Computed values

Q: What does GGA-PBEsol give for tetragonal BaO2 [I4/mmm] (at 7.5 GPa)?
A: The wavenumber of the lowest-lying optical phonon at the Brillouin zone centre (negative if imaginary) is 205.7 cm^-1, the direction-averaged lattice contribution to the thermal conductivity at 300 K is 8.811 W/m-K, the lattice contribution to the thermal conductivity normal to the c axis at 300 K is 9.023 W/m-K, the κL along the c axis at 300 K is 8.388 W/m-K and the average κL at 300 K (isotopically pure) is 8.855 W/m-K.

Q: What does GGA-PBEsol give for Al2RhTi [P-6m2] (fixed TiAgAl2 cell)?
A: The ρλ perpendicular to the c-axis is 8.796 10⁻¹⁶ Ω m² and the out-of-plane (c-axis) ρλ product is 15.97 10⁻¹⁶ Ω m².

Q: What does r2SCAN+rVV10 with independent particles and HSE06's gap, at long wavelengths give for YCa4O4N [I4/mmm]?
A: The static birefringence Δn (IPA) is 0.109 and the independent-particle refractive index in the long-wavelength limit is 2.06.

Q: What does r²SCAN give for UO3 (uranyl oxide) [C2/m]?
A: The enthalpy of formation is -3.22 eV/atom.
Measurements on UO3 (orthorhombic) find a formation enthalpy of -1223.8 kJ/mol (298 K).

Task: estimate the GGA-PBEsol result for NaCl-type lithium iodide (uniaxial [001] strain of -1%).
Answer: strain energy Es 0.355 meV atom⁻¹ and σ_uniaxial (tensile > 0) -0.404 GPa

Task: estimate the HSE result for W2ScLuN6 [R3].
Answer: calculated Eg^dir 2.56 eV and bandgap calculated with spin–orbit coupling (SOC) 2.29 eV

Q: What does PET-OMAD-S+D3(BJ) (machine-learned potential) give for Li8SeO3 [Pm-3m]?
A: The modulus of rigidity (Hill average) is 44.17 GPa, the E_Hill is 108.4 GPa, the maximum phonon frequency at Γ (simulation cell) is 764.4 cm^-1, the Poisson's ratio (Voigt–Reuss–Hill average) is 0.227, the longitudinal wave velocity of the polycrystalline aggregate is 6.923 km/s and the S-wave velocity of the polycrystalline material is 4.112 km/s.

Task: estimate the GGA-PBEsol result for AlRu2W [Fm-3m] (remark: without LO-TO splitting).
Answer: highest phonon wavenumber at q = 0 (without LO–TO splitting) 314 cm^-1

Q: What does r²SCAN give for Zr3TiN4 [Imma]?
A: The calculated bandgap energy is 0.00 eV.

Task: estimate the GGA-PBE result for CsZn2AlTe4 [P2].
Answer: enthalpy of formation -0.60 eV/atom

Task: estimate the r2SCAN+rVV10 result for TiGeSb [P4/nmm].
Answer: enthalpy of formation -0.48 eV/atom

Task: estimate the r²SCAN result for Bi2CaSrLi2 [P-3m1].
Answer: shear modulus 27 GPa and E-modulus 63.8 GPa

Task: estimate the r²SCAN result for TbCs3S3 [C2/m].
Answer: enthalpy of formation -1.72 eV/atom

Q: What does rev-vdW-DF2 give for MgIBr [P3m1]?
A: The enthalpy of formation is -1.29 eV/atom.

Q: What does GGA-PBEsol give for AlB2-type HfB2 [P6/mmm] (+1.5% shear strain between [1-100] and [11-20])?
A: The ρ(300 K) is 4.8 μΩ cm.
When unstrained HfB2 (P6/mmm) is measured, the resistivity is 11 μΩ cm.

Q: What does r²SCAN give for Lu2H2TeSe [P3m1]?
A: The atomic volume is 17.1 Å^3/atom.

Q: What does GGA-PBEsol give for ordered Ga0.5Al0.5N [P3m1] (+2% biaxial strain parallel to (0001))?
A: The wavenumber of the lowest-lying optical phonon at the Brillouin zone centre (negative if imaginary) is 186.6 cm^-1, the direction-averaged lattice contribution to the thermal conductivity at 300 K is 138.0 W/m-K, the lattice contribution to the thermal conductivity normal to the c axis at 300 K is 155.2 W/m-K, the κL along the c axis at 300 K is 103.5 W/m-K and the average κL at 300 K (isotopically pure) is 145.3 W/m-K.

Q: What does PET-OMAD-S (machine-learned potential) give for NbZr2CN2 [I4mm]?
A: The enthalpy of formation is -1.42 eV/atom.

Q: What does r²SCAN give for ZrPdTe4 [Pc]?
A: The net magnetic moment μ is 0.00 μB/atom.

Q: What does PBE+D4 give for the (11-20) surface of Li4SSe [R-3m] (6.2 Å film)?
A: The calculated bandgap energy is 2.91 eV.

Q: What does r²SCAN give for MnP2 (manganese diphosphide) [C2/m]?
A: The density is 5.16 g/cc, the cohesive energy per atom is 3.62 eV/atom and the total DOS at the Fermi energy is 0.15 per eV per atom.

Task: estimate the GGA-PBEsol result for AuLaGe [P63mc] (+0.75% biaxial strain parallel to (0001)).
Answer: strain energy Es 1.150 meV atom⁻¹ and mean in-plane stress σ∥ (positive = tensile) 1.169 GPa

Task: estimate the r²SCAN result for Zn3Co12Fe2La2 [R3m].
Answer: μ0H_K from r2SCAN -0.3 T, hardness parameter κ calculated with r2SCAN 0.00, BH_max limit from the r2SCAN functional 0 kJ/m³ and magnetization μ_0M (r2SCAN) 1.09 T

Q: What does r2SCAN+rVV10 give for CdI2-type ferrous bromide [P-3m1]?
A: The density is 4.79 g/cc, the energy relative to competing phases is -69 meV atom⁻¹ and the cohesive energy per atom is 3.33 eV/atom.
In the lab, it shows a density of 4.636 g/cm³ (C6) and a cohesive energy of 3.09 eV per atom (heats of formation).